Simulation summary

When Ba2CdO6Pu (No. 14) is calculated with r2SCAN meta-GGA, the sizes of spin moments (with spin-orbit coupling, Pu) is 0.05 μB.
When Cr8Mn (I4/mmm) is calculated with r2SCAN meta-GGA, the field gradient Vzz (Mn) is 0.78 ×10²¹ V/m², the field gradient's asymmetry (Mn) is 0.00, the quadrupole coupling size (Mn) is 6.19 MHz and the highest NQR line (Mn) is 1.86 MHz.
We ran r2SCAN+U on ferric sulfate(10-14) (No. 148) (outermost layer O, subsurface Fe2O3, from the bulk band edges) and found that its surface electron affinity is 5.58 eV.
When Au(001) on SrF2(111) (fluorite structure) is calculated with r2SCAN+rVV10 (remark: this method failed a lab check: a work of adhesion's change between two substrates), the work of separation is 0.45 J/m², the work of adhesion (at most twice the metal's surface energy) is 0.45 J/m² and the contact angle is 133 degrees.
We ran HSE06 hybrid DFT on the point defect V_Ag in Ag2CuPS4 (No. 82) (on the 2c site with fractional coordinates (0, 0.5, 0.25)) and found that its transition level above valence band (0/-1) is 0.13 eV and its transition level below conduction band (0/-1) is 2.21 eV.
We ran r2SCAN meta-GGA on AlGa2Zn5 (No. 55) and found that its plasma frequency is 10.49 eV, its rms Fermi velocity is 15.2 ×10⁵ m/s, its resistivity times mean free path is 7.01 ×10⁻¹⁶ Ω m², its lowest plasma frequency is 10.02 eV, its highest plasma frequency is 11.11 eV and its resistivity times mean free path along best axis is 6.30 ×10⁻¹⁶ Ω m².
When BaBi2Se4 (Cmcm) is calculated with r2SCAN + spin-orbit coupling (remark: The undoped crystal's own electrons and holes change the coefficient by 10 μV/K or more up to 10¹⁹ per cm³ at 600 K and up to 10²⁰ at 900 K, and the second set's often at heavier doping and lower temperature too. Those values, of which some even have their sign reversed, hang on the gap, and on giving electrons and holes the same relaxation time. r2SCAN usually makes a gap too narrow. HSE06 gives these bands a gap of 0.38 eV), the undoped Seebeck coefficient (300 K) is -252 μV/K, the undoped Seebeck coefficient (600 K) is -147 μV/K and the undoped Seebeck coefficient (900 K) is -122 μV/K.
We ran r2SCAN meta-GGA on orthorhombic beryllium silicon nitride and found that its compliances at 0 K (S11) is 2.09 1/TPa, its compliances at 0 K (S22) is 2.27 1/TPa, its compliances at 0 K (S33) is 1.96 1/TPa, its compliances at 0 K (S12) is -0.49 1/TPa, its compliances at 0 K (S13) is -0.23 1/TPa and its compliances at 0 K (S23) is -0.25 1/TPa.
We ran GGA-PBEsol on CsF2NbO2 (No. 7) and found that its volume is 16.8 Å³ per atom.
When MgIn (C2/m) is calculated with r2SCAN meta-GGA, the field gradient Vzz (Mg) is -0.23 ×10²¹ V/m², the field gradient's asymmetry (Mg) is 0.54, the quadrupole coupling size (Mg) is 1.10 MHz, the highest NQR line (Mg) is 0.313 MHz, the field gradient Vzz (In) is -9.46 ×10²¹ V/m² and the field gradient's asymmetry (In) is 0.16.
When calcium cyanate (No. 161) is calculated with r2SCAN meta-GGA, the thermal expansion at 300 K (a) is 3.1 ppm/K, the thermal expansion at 300 K (b) is 3.1 ppm/K and the thermal expansion at 300 K (c) is 35.0 ppm/K.
When orthorhombic Ni2Ge(100)/triclinic HfZrO4(001) [baddeleyite (001)] is calculated with r2SCAN+rVV10, the shortest distance across is 1.87 Å and the interface dipole is 0.77 eV.
We ran r2SCAN meta-GGA on Fe2MnNi2Pt(1 1 0) (No. 99) (3.7-Å-thick slab) (remark: not the ground state) and found that its density of states within about 0.2 eV of the Fermi level is 0.775 states/eV per atom and its largest spin moment on one atom is 4.075 μB.
When B2Ce3Cl3O6 (No. 176) is calculated with r2SCAN+U, the gap slope with pressure is -7.2 meV/GPa, the computed gap slope with log volume is 0.47 eV, the computed least direct gap slope with log volume is 0.47 eV, the log moment slope with log volume is 0.04 and the hydrostatic bulk modulus is 65.7 GPa.
When Pr2AuP2O (C2/m) is calculated with r2SCAN meta-GGA, the states at Fermi level with spin-orbit coupling is 0.06 per eV per atom.
We ran r2SCAN+rVV10 on Rb2CaGeBr6 (Fm-3m) and found that its computed band gap is 3.54 eV.
When dolomite CaMgC2O6 (R-3) (+1.5% uniaxial strain along [0001], other dimensions held) is calculated with r2SCAN meta-GGA, the mean distance to the nearest neighbour is 1.481 Å, the shortest distance from O to its first shell of neighbours is 1.291 Å and the longest distance from O to its first shell of neighbours is 1.291 Å.
We ran r2SCAN+rVV10 on InRbS2 (No. 15) and found that its nearest neighbours (In–S) is 2.46 Å and its nearest neighbours (Rb–S) is 3.31 Å.
We ran r2SCAN meta-GGA on SrAu9Sn2 (R-3m) and found that its absorption of a small sphere in water (400 to 700 nm) is 19 μm²/μm³ and its absorption of a small sphere in water (700 to 1350 nm) is 4.4 μm²/μm³.
We ran r2SCAN with HSE06 band edges on Li on Zn's site in ZnSiAsP (I212121) (in the growth that favours it most) and found that its formation energy with Fermi level in mid gap is 0.33 eV.
We ran r2SCAN meta-GGA on potassium tetrahydridozincate (No. 62) and found that its hole Frohlich coupling is 5.28, its hole polaron binding is 302 meV and its mean longitudinal polar phonon is 53 meV.
When RhTe2Zr6 (No. 189) is calculated with r2SCAN meta-GGA (remark: metallic, and in good metals electrons carry most of the heat), the bulk over shear modulus is 2.01, the longitudinal sound speed is 5.14 km/s, the transverse sound speed is 2.81 km/s, the mean sound speed is 3.14 km/s, the Debye temperature is 335 K and the minimum lattice thermal conductivity is 0.77 W/(m K).
When HgS4Sn3 (No. 65) is calculated with DFT-LDA, the lowest optical phonon at the zone centre (negative if imaginary) is 28.25 cm⁻¹.
We ran r2SCAN meta-GGA on CsCu3F12K4 (No. 204) and found that its mean Bader basin volume (Cs) is 37.1 Å³, its mean Bader basin volume (K) is 18.9 Å³, its mean Bader basin volume (Cu) is 12.3 Å³ and its mean Bader basin volume (F) is 16.9 Å³.